Computed values

We ran r²SCAN on SrAgAlSn2 [I-4m2] and found that its DOS(EF) is 0.29 per eV per atom. When V4Ir5Zn [P4/mmm] is calculated with r²SCAN, the DOS(EF) is 0.64 per eV per atom. When Pt2CuAu [R-3m] is calculated with r²SCAN, the DOS(EF) is 0.43 per eV per atom. We ran r²SCAN on Zr2Mn12P7 [P-6] and found that its DOS(EF) is 0.36 per eV per atom.